DFT results

Within r2SCAN, FeBa2O3F in P4/nmm, No. 129 is found to have an AFM–PM transition temperature TN of 335 K, a magnetic ordering temperature in the mean-field approximation of 750 K, a Weiss temperature of -700 K, a magnon energy bandwidth of 83 meV and a highest magnon speed of 34 km/s.